Simulation summary

Task: estimate the r2SCAN result for YRu2GeP (space group I4mm).
Answer: mean Bader charge (Y) 1.77 e, mean Bader charge (Ru) -0.52 e, mean Bader charge (Ge) -0.14 e and mean Bader charge (P) -0.60 e

Task: estimate the Boltzmann equation in PET-MAD, on a structure that the potential relaxed and DFT didn't result for ZnSiN₂ (space group I4̄2d) (temperature: 300, grain: 20).
Answer: mean lattice thermal conductivity at 300 K by the Boltzmann equation in a learned potential 52.12 W/(m K), lattice thermal conductivity in its best direction at 300 K by the Boltzmann equation in a learned potential 52.67 W/(m K), lattice thermal conductivity in its worst direction at 300 K by the Boltzmann equation in a learned potential 51.84 W/(m K), ratio of the best direction's lattice thermal conductivity to the worst's at 300 K by the Boltzmann equation in a learned potential 1.02, mean lattice thermal conductivity with one isotope of each element at 300 K by the Boltzmann equation in a learned potential 54.86 W/(m K) and mean width of the phonons, as a share of their frequency, at 300 K by the Boltzmann equation in a learned potential 0.68 %

Task: estimate the r2SCAN result for Al₉Mn₃Y₂Ca₄ (space group C2/m).
Answer: volume 21 Å³/atom

Task: estimate the r2SCAN+U result for TiCr₃Li₃O₈ (space group R3̄m).
Answer: energy above hull 45 meV/atom and density 4.10 g/cm³

Task: estimate the r2SCAN result for AgRh₄Ca₂Sb₃ (space group P4̄m2).
Answer: plasma frequency 3.58 eV, rms Fermi velocity 4.19 ×10⁵ m/s, resistivity times mean free path 17.6 ×10⁻¹⁶ Ω m², lowest plasma frequency 3.40 eV, highest plasma frequency 3.67 eV and resistivity times mean free path along best axis 16.2 ×10⁻¹⁶ Ω m²

Q: What does r2SCAN give for ordered Ba₀.₂₅Sr₀.₇₅Zn (space group P4/mmm)?
A: The elastic constant (C11) is 51.9 GPa, the elastic constant (C12) is 11.4 GPa, the elastic constant (C13) is 16.3 GPa, the elastic constant (C33) is 47.0 GPa, the elastic constant (C44) is 19.6 GPa and the elastic constant (C66) is 15.1 GPa.

Task: estimate the HSE06 result for Cu₂VO₅H (space group P2₁2₁2₁).
Answer: computed band gap 3.3 eV

Task: estimate the HSEsol result for Ta₂NiBa₃O₉ (space group P3̄m1).
Answer: static permittivity 24
Measurements on it find a static permittivity of 23 (perovskite, ceramic, microwave, about 7 GHz).

Task: estimate the r2SCAN result for Ta₂TiP (space group Cmcm) (remark: metallic, and in good metals electrons carry most of the heat).
Answer: bulk over shear modulus 2.07, longitudinal sound speed 5.36 km/s, transverse sound speed 2.90 km/s, mean sound speed 3.24 km/s, Debye temperature 381 K and minimum lattice thermal conductivity 0.97 W/(m K)

Task: estimate the rMS-RPBEl result for Mn3CuO4 (space group Fmmm) (remark: doubtful: it includes the strain energy of another functional's geometry).
Answer: energy of mixing from CuO and MnO in the P42/mmc structure -84.50 meV/atom

Task: estimate the r2SCAN result for GaNiSm (space group Pnma).
Answer: mean Bader charge (Sm) 1.39 e, mean Bader charge (Ni) -0.88 e and mean Bader charge (Ga) -0.51 e

Q: What does r2SCAN give for Pd₂ZnK₂O₆ (space group C2/m)?
A: The computed band gap is 1.8 eV.

Task: estimate the HSE06+D3(BJ) result for PtVTiS₆ (space group Cm) (biaxial ε_∥ = -3%, (010) plane).
Answer: largest spin moment on one atom 1.166 μB

Q: What does SCAN+rVV10 give for a (112̄0)-oriented surface of SnAlS₂ (space group R3̄m) (3.5 Å slab)?
A: The computed band gap is 0.0 eV.

Q: What does r2SCAN give for TlBi2O4Br (space group P4/mmm)?
A: The bulk modulus is 71 GPa.

Task: estimate the GAM result for a (0001)-oriented surface of Mo₂VTi₂ (space group R3̄m) (4.5 Å slab).
Answer: density of states within about 0.2 eV of the Fermi level 1.133 states/eV per atom